First-principles data

We ran r2SCAN+rVV10 with HSE06 band edges on fluorine on the sulfur site (F<sub>S</sub>) in Tl<sub>2</sub>SiS<sub>3</sub> in P-1, no. 2 (2i, frac. coords. 0.3 0.75 0.6, growth conditions minimizing the defect's E<sub>form</sub>) and found that its charge-state +1 formation energy (E<sub>F</sub> at the VB maximum) is -0.92 eV and its charge-state -1 formation energy (E<sub>F</sub> at the VB maximum) is 3.38 eV.
We ran r2SCAN with HSE06 band edges on lithium on the cadmium site (Li<sub>Cd</sub>) in Cu<sub>2</sub>CdSiSe<sub>3</sub>S in Cm, no. 8 (optimal growth conditions for forming the defect) and found that its charge-state 0 formation energy (E<sub>F</sub> at the VB maximum) is 0.76 eV and its charge-state -1 formation energy (E<sub>F</sub> at the VB maximum) is 0.84 eV.
When iron on the aluminum site (Fe<sub>Al</sub>) in Sr<sub>6</sub>Al<sub>7</sub>O<sub>16</sub>F in I-42d, no. 122 (lattice site 16e (0.02, 0.73, 0.39), growth environment where the defect forms most readily) is calculated with r2SCAN with HSE06 band edges, the charge-state -1 formation energy (E<sub>F</sub> at the VB maximum) is 5.36 eV and the charge-state -2 formation energy (E<sub>F</sub> at the VB maximum) is 11.11 eV.
When a selenium vacancy (V<sub>Se</sub>) in ordered CdSe<sub>0.2</sub>S<sub>0.8</sub> in R3m, no. 160 (optimal growth conditions for forming the defect) is calculated with r2SCAN+rVV10 with HSE06 band edges (remark: further charges may be stable), the charge-state +2 formation energy (E<sub>F</sub> at the VB maximum) is -0.39 eV, the charge-state +1 formation energy (E<sub>F</sub> at the VB maximum) is 0.69 eV and the charge-state 0 formation energy (E<sub>F</sub> at the VB maximum) is 0.84 eV.
We ran r2SCAN with HSE06 band edges on sulfur on the oxygen site (S<sub>O</sub>) in γ-tellurium(IV) oxide (4a site, fractional coordinates 0.17, 0.25, 0.22, growth limit where the defect forms most readily) (remark: further charges may be stable) and found that its charge-state +3 formation energy (E<sub>F</sub> at the VB maximum) is -2.06 eV, its charge-state +2 formation energy (E<sub>F</sub> at the VB maximum) is -1.00 eV and its charge-state 0 formation energy (E<sub>F</sub> at the VB maximum) is 1.75 eV.
We ran r2SCAN with HSE06 band edges on N on O's site in LaSiBO5 in P31 (site 3a at 0.33 0.14 0.31, in the growth that favours it most) and found that its charge-state +1 formation energy (E<sub>F</sub> at the VB maximum) is 2.26 eV, its charge-state 0 formation energy (E<sub>F</sub> at the VB maximum) is 2.71 eV and its charge-state -1 formation energy (E<sub>F</sub> at the VB maximum) is 4.69 eV.
We ran r2SCAN with HSE06 band edges on Ca on Ge's site in CaGe2O5 in P-1 (site 1a at 0 0 0, in the growth that favours it most) and found that its charge-state -1 formation energy (E<sub>F</sub> at the VB maximum) is 6.02 eV and its charge-state -2 formation energy (E<sub>F</sub> at the VB maximum) is 8.13 eV.
When a Sm dopant on a Sn site in Be2SnGeP4 in I-4 (growth conditions giving the lowest defect formation energy) is calculated with r2SCAN with HSE06 band edges, the charge-state +3 formation energy (E<sub>F</sub> at the VB maximum) is 3.68 eV, the charge-state +2 formation energy (E<sub>F</sub> at the VB maximum) is 3.69 eV, the charge-state +1 formation energy (E<sub>F</sub> at the VB maximum) is 2.95 eV, the charge-state 0 formation energy (E<sub>F</sub> at the VB maximum) is 3.13 eV and the charge-state -1 formation energy (E<sub>F</sub> at the VB maximum) is 3.45 eV.
We ran r2SCAN with HSE06 band edges on a nitrogen vacancy (V<sub>N</sub>) in SrMg<sub>2</sub>N<sub>2</sub> in P-3m1, no. 164 (optimal growth conditions for forming the defect) (remark: further charges may be stable) and found that its charge-state +3 formation energy (E<sub>F</sub> at the VB maximum) is -1.61 eV, its charge-state +2 formation energy (E<sub>F</sub> at the VB maximum) is -1.34 eV, its charge-state +1 formation energy (E<sub>F</sub> at the VB maximum) is -0.23 eV and its charge-state 0 formation energy (E<sub>F</sub> at the VB maximum) is 2.66 eV.
When N on Zn's site in Zn4P6ON12 in I-43m (in equilibrium with the phases into which the crystal would decompose) is calculated with r2SCAN with HSE06 band edges, the charge-state -3 formation energy (E<sub>F</sub> at the VB maximum) is 17.42 eV.
When the hydrogen interstitial (H<sub>i</sub>) in CdPtGeO<sub>5</sub> in C2/c, no. 15 (in equilibrium with the competing phases the host would decompose into) is calculated with r2SCAN with HSE06 band edges, the charge-state +1 formation energy (E<sub>F</sub> at the VB maximum) is -0.07 eV, the charge-state 0 formation energy (E<sub>F</sub> at the VB maximum) is 1.61 eV and the charge-state -1 formation energy (E<sub>F</sub> at the VB maximum) is 3.29 eV.
When a sulfur antisite on the cadmium site (S<sub>Cd</sub>) in rock-salt cadmium monosulfide (optimal growth conditions for forming the defect) is calculated with r2SCAN with HSE06 band edges (remark: further charges may be stable), the charge-state +2 formation energy (E<sub>F</sub> at the VB maximum) is -0.13 eV.